| Crystal | Symmetry | Method | AFQMC correction to the cohesive energy [eV per atom] |
|---|---|---|---|
| Rb2HgSnSe4 | I-42m | AFQMC on cohesion (against r²SCAN) | 0.07 |